First-principles data

formula & symmetry & case & method & remark & result \\
\hline
HZO (HfZrO4) & Pc & Sc–Ti complex (Sc_Hf–Ti_Hf), ordered mixed crystal & PBE0 & the host may rearrange around Sc_Hf–Ti_Hf(+2); the host may rearrange around Sc_Hf(+1) & binding energy Eb (isolated defects minus complex) for Sc_Hf^+ + Ti_Hf^+ ⇌ (Sc_Hf–Ti_Hf)^2+ 0.03 eV \\
magnesium nickel oxide (Mg2NiO4) & Imma & - & r²SCAN+U & - & atomic volume 10.0 Å³ per atom \\